Calculated properties

Task: estimate the DFT (r2SCAN) result for hexagonal Pu₅Pb₄ [P6₃/mcm, No. 193].
Answer: net magnetization 1.30 T and spin polarization P at the Fermi energy 76 %

Task: estimate the DFT (r2SCAN) result for tetragonal CuFe₃Cr₈S₁₆ [P4̄m2, No. 115].
Answer: net magnetization 0.26 T and spin polarization P at the Fermi energy 100 %

Q: What does DFT (r2SCAN) give for CrCoNi2 [I-4m2]?
A: The net magnetization is 0.16 T and the spin polarization P at the Fermi energy is 66 %.

Q: What does DFT (r2SCAN) give for monoclinic MnNi₄Cu [P2₁/m, No. 11]?
A: The net magnetization is 1.08 T and the spin polarization P at the Fermi energy is -53 %.

Task: estimate the r2SCAN+U result for triclinic CoFeV₄O₁₂ [P1, No. 1].
Answer: net magnetization 0.34 T

Task: estimate the r2SCAN+U+rVV10 result for KSr2TiCl8 [P2/m].
Answer: net magnetization 0.033 T

Q: What does DFT (r2SCAN) give for monoclinic CaCo₃P₂ [C2/m, No. 12]?
A: The net magnetization is 0.34 T and the spin polarization P at the Fermi energy is 23 %.

Q: What does r2SCAN+rVV10 give for monoclinic Pt₂VSe₆ [P2₁/m, No. 11]?
A: The net magnetization is 0.062 T and the spin polarization P at the Fermi energy is 47 %.

Q: What does r2SCAN+rVV10 give for Cu(BF4)2 [C2/m]?
A: The net magnetization is 0.093 T.

Task: estimate the DFT (r2SCAN) result for monoclinic Ca₂UPuN₄ [P2/m, No. 10].
Answer: net magnetization 0.57 T and spin polarization P at the Fermi energy 100 %

Q: What does r2SCAN+rVV10 give for 1T-VS₂?
A: The net magnetization is 0.22 T and the spin polarization P at the Fermi energy is 63 %.

Task: estimate the DFT (r2SCAN) result for monoclinic MoCoNi₄ [C2/m, No. 12].
Answer: net magnetization 0.55 T and spin polarization P at the Fermi energy -49 %

Q: What does DFT (r2SCAN) give for cubic AlMo₄Se₈ [F4̄3m, No. 216]?
A: The net magnetization is 0.043 T.

Q: What does DFT (r2SCAN) give for tetragonal ScMnCuSi₂ [I4̄m2, No. 119]?
A: The net magnetization is 0.51 T and the spin polarization P at the Fermi energy is -32 %.

Q: What does DFT (r2SCAN) give for Rb2CuFe(CN)6 [I4/mmm]?
A: The net magnetization is 0.043 T.

Task: estimate the DFT (r2SCAN) result for rhombohedral BaRhIrZn [R3m, No. 160].
Answer: net magnetization 0.066 T and spin polarization P at the Fermi energy -71 %

Q: What does DFT (r2SCAN) give for monoclinic CoNiGa₃ [P2/m, No. 10]?
A: The net magnetization is 0.037 T and the spin polarization P at the Fermi energy is 17 %.

Q: What does DFT (r2SCAN) give for rhombohedral Sc₄Ni₂RuIn [R3̄m, No. 166]?
A: The net magnetization is 0.066 T and the spin polarization P at the Fermi energy is -3 %.

Task: estimate the DFT (r2SCAN) result for Cu3Mn4S8 [Cm].
Answer: net magnetization 0.66 T and spin polarization P at the Fermi energy 99 %

Q: What does DFT (r2SCAN) give for tetragonal SrVRh₂ [P4/mmm, No. 123]?
A: The net magnetization is 0.12 T and the spin polarization P at the Fermi energy is -14 %.

Q: What does DFT (r2SCAN) give for La2Mn2Ni15 [R-3m]?
A: The net magnetization is 0.69 T and the spin polarization P at the Fermi energy is -58 %.

Task: estimate the DFT (r2SCAN) result for orthorhombic CaY₂Au [Cmcm, No. 63].
Answer: net magnetization 0.099 T and spin polarization P at the Fermi energy 3 %

Q: What does DFT (r2SCAN) give for rhombohedral Pb₄GdSb₃O₁₃ [R3m, No. 160]?
A: The net magnetization is 0.26 T.

Task: estimate the r2SCAN+U result for triclinic Cu₂V₃W(PO₄)₆ [P1, No. 1].
Answer: net magnetization 0.13 T and spin polarization P at the Fermi energy 100 %

Q: What does r2SCAN+rVV10 give for monoclinic Rb₂PuBr₄F₂ [C2/m, No. 12]?
A: The net magnetization is 0.18 T.

Task: estimate the DFT (r2SCAN) result for PuAmO3 [Pnma].
Answer: net magnetization 1.65 T

Task: estimate the DFT (r2SCAN) result for orthorhombic YFeAl₂ [Cmcm, No. 63].
Answer: net magnetization 0.33 T and spin polarization P at the Fermi energy -38 %

Task: estimate the DFT (r2SCAN) result for cubic YCo₄Zn [F4̄3m, No. 216].
Answer: net magnetization 0.83 T and spin polarization P at the Fermi energy -54 %

Q: What does r2SCAN+U give for monoclinic MgV₃O₈ [Cm, No. 8]?
A: The net magnetization is 0.085 T.

Q: What does DFT (r2SCAN) give for cubic Rh₂ZrIn [Fm3̄m, No. 225]?
A: The net magnetization is 0.073 T and the spin polarization P at the Fermi energy is 13 %.

Q: What does DFT (r2SCAN) give for triclinic Ti₃Se₅ [P1̄, No. 2]?
A: The net magnetization is 0.052 T and the spin polarization P at the Fermi energy is 29 %.

Task: estimate the DFT (r2SCAN) result for orthorhombic Ti₄Mn₃Pt [Pmmm, No. 47].
Answer: net magnetization 0.092 T and spin polarization P at the Fermi energy -66 %